Calculated properties

BrClNi2Se2 in No. 25
functional: r2SCAN+rVV10
magnetic moment: 0.00 μB per formula unit

Ba3Br2H4Na2S in No. 139
functional: HSEsol
magnetic moment: 0.00 μB per formula unit

OSc3 in No. 182
functional: DFT-PBEsol
magnetic moment: 0.00 μB per formula unit

CGeNbTi2 in No. 63
functional: DFT-PBEsol
magnetic moment: 0.00 μB per formula unit

BeSe2Zn in No. 33
functional: r2SCAN+rVV10
magnetic moment: 0.00 μB per formula unit

MnSnO4 in P21/c
functional: r2SCAN+rVV10
magnetic moment: 0.00 μB per formula unit

Ge4IrPt3Ti4 in No. 215
functional: DFT-r2SCAN
magnetic moment: 0.00 μB per formula unit

Ba2CoInO5 in No. 4
functional: r2SCAN+U
magnetic moment: 0.00 μB per formula unit

magnesium potassium phosphate in No. 82
functional: DFT-r2SCAN
magnetic moment: 0.00 μB per formula unit

Ti2VMn in Fm-3m
functional: revTPSS
magnetic moment: 0.00 μB per formula unit

Cd2Rb in No. 74
functional: DFT (LDA)
magnetic moment: 0.00 μB per formula unit

BeCuP in No. 216
functional: LAK
magnetic moment: 0.00 μB per formula unit